Simulation summary

When ScLaSi2O7 in C2 is calculated with GGA-PBEsol, the volume of the unit cell (22 atoms) is 278.6 Å³ and the volume per atom is 12.66 Å³.

We ran r2SCAN meta-GGA on Ce2Al9C8 in R3m and found that its volume of the unit cell (hexagonal axes, 57 atoms) is 711.9 Å³.

When Zr2AlN in C2/m is calculated with r2SCAN meta-GGA, the volume of the unit cell is 131.3 Å³ and the number of formula units Z is 2.

When Cu3TaTe2Se2 in Cmm2 is calculated with r²SCAN+rVV10, the volume of the unit cell is 382.7 Å³, the number of formula units Z is 2 and the volume per atom is 23.92 Å³.

When Sr2GeSe3 in P-3m1 is calculated with GGA-PBEsol, the volume of the unit cell (Z = 1) is 162.7 Å³.

When Cu3Ge in Pm-3m is calculated with GGA-PBE, the volume of the unit cell (Z = 1) is 52.00 Å³ and the volume per atom is 13.00 Å³.

We ran DFT-LDA on LaYSc2O6 in P-3m1 and found that its volume of the unit cell is 137.0 Å³ and its number of atoms in the cell is 10.

We ran r²SCAN+U on Ra2CoMoO6 in Fm-3m and found that its volume of the unit cell is 556.8 Å³, its number of formula units Z is 4 and its volume per atom is 13.92 Å³.

We ran r2SCAN meta-GGA on CoPd2Ni5 in Immm and found that its volume of the unit cell (16 atoms) is 190.5 Å³ and its volume per atom is 11.90 Å³.

We ran HSE06 hybrid DFT on B20 RuGe and found that its volume of the unit cell (Z = 4) is 112.5 Å³.

We ran HSE06 hybrid DFT on PdCd in Pnma and found that its volume of the unit cell (Z = 4) is 137.8 Å³ and its volume per atom is 17.22 Å³.

When FeRuRhGe in F-43m is calculated with r2SCAN meta-GGA, the volume of the unit cell is 214.4 Å³ and the number of atoms in the cell is 16.